{"compound": "orthorhombic Sr₃Ca₂Cu", "space_group": "Immm", "method": "DFT (r2SCAN)", "C11 [GPa]": 28.4, "C12 [GPa]": 10.3, "C13 [GPa]": 6.9, "C22 [GPa]": 34.5, "C23 [GPa]": 9.9, "C33 [GPa]": 31.5}
{"compound": "orthorhombic SrLa₃In₂", "space_group": "Pmm2", "method": "DFT (r2SCAN)", "C44 [GPa]": 19.8, "C55 [GPa]": 18.1, "C66 [GPa]": 23.5}
{"compound": "orthorhombic La₂Zn₅Pb", "space_group": "Cmcm", "method": "DFT (r2SCAN)", "C11 [GPa]": 129, "C12 [GPa]": 37.3, "C13 [GPa]": 45.9, "C22 [GPa]": 127, "C23 [GPa]": 28.3, "C33 [GPa]": 139}
{"compound": "Ag2MgGaS4", "space_group": "I-4", "method": "DFT (r2SCAN)", "C11 [GPa]": 74.2, "C12 [GPa]": 63.6, "C13 [GPa]": 56.3, "C33 [GPa]": 68.3, "C44 [GPa]": 16.1, "C66 [GPa]": 24.4}